- BaCaIrZn6 in P3m1, no. 156: LDA+SOC formation energy -0.2 eV per atom
- Fe2Co7Si3 in Immm, no. 71: r2SCAN meta-GGA formation energy -0.4 eV per atom
- tetragonal WSi2: r²SCAN+rVV10 formation energy -0.3 eV per atom [measured: formation enthalpy = -92 kJ/mol (MoSi2-type, C11b, 298 K)]
- Li3CeSc2Te6 in C2/m: r²SCAN+rVV10 formation energy -1.4 eV per atom
- Pb4Pt2Sb2O13 in Imm2: r2SCAN meta-GGA formation energy -1.2 eV per atom
- AgSeF6 in P312: r2SCAN meta-GGA formation energy -1.5 eV per atom
- Sc2GeTe in R-3m, no. 166: r2SCAN meta-GGA formation energy -1.2 eV per atom
- HoNi9In2 in P4/mbm, no. 127: r2SCAN meta-GGA formation energy -0.2 eV per atom
- TiCoNi2Sb4 in R-3m, no. 166: r²SCAN+rVV10 formation energy -0.3 eV per atom
- WAlO4 in I41/a: GGA-PBEsol formation energy -2.5 eV per atom
- La4AcN5 in Immm, no. 71: r2SCAN meta-GGA formation energy -1.5 eV per atom
- Mg5InGa in P4/mmm, no. 123: r2SCAN meta-GGA formation energy -0.1 eV per atom